Simulation summary

* Fe4Ni8In3Ga in No. 221: AM05 density of states N(E) averaged over approximately EF ± 0.4 eV 1.078 states/eV per atom, spin polarization P close to the Fermi level -56.34 %, maximum atom-resolved spin moment 2.894 μB